When Bi4GaW4Ta9Cs (space group Pmma) is calculated with r2SCAN, the unit-cell volume is 892.6 Å³ and the number of atoms in the cell is 38.
When VRbN2 (space group I-42d) is calculated with r2SCAN, the cell volume is 273.0 Å³ and the number of formula units Z is 4.
When Fe15Ti2Th2 (space group R-3m) is calculated with r2SCAN, the unit cell volume (hexagonal axes) is 827.1 Å³ and the number of atoms in the cell is 57.
When monoclinic SiAs (space group C2/m) is calculated with r2SCAN, the unit cell volume is 579.4 Å³, the number of atoms in the cell is 24 and the volume per atom is 24.14 Å³.
When NiK2F5 (space group P4/mmm) is calculated with HSE06, the unit cell volume is 133.8 Å³ and the number of atoms in the cell is 8.
We ran HSE06+D3 on C2As2F12N2Te4 (space group P21/c) and found that its unit cell volume is 845.1 Å³ and its number of atoms in the cell is 44.
We ran PBEsol on β-cristobalite-type germania (space group I-42d) and found that its volume of the conventional unit cell is 193.1 Å³, its number of atoms in the cell is 12 and its volume per atom is 16.09 Å³.
We ran SevenNet-l3i5 (machine-learned potential) on SnTiBa2O6 (space group Fm-3m) and found that its cell volume V (40 atoms) is 555.6 Å³ and its volume per atom is 13.89 Å³.
When Sc2CuAuTe4 (space group I-42m) is calculated with HSE06, the unit-cell volume (Z = 2) is 511.0 Å³.
When LaHS (space group P63/mmc) is calculated with r2SCAN, the conventional cell volume (Z = 2) is 108.9 Å³.
We ran GFN1-xTB (tight binding) on ZrSi5C6 (space group P3m1) and found that its volume of the conventional unit cell is 146.3 Å³, its number of atoms in the cell is 12 and its volume per atom is 12.19 Å³.
When MoNb2S5Se (space group Cm) is calculated with HSE06+D3(BJ), the unit-cell volume (18 atoms) is 322.1 Å³.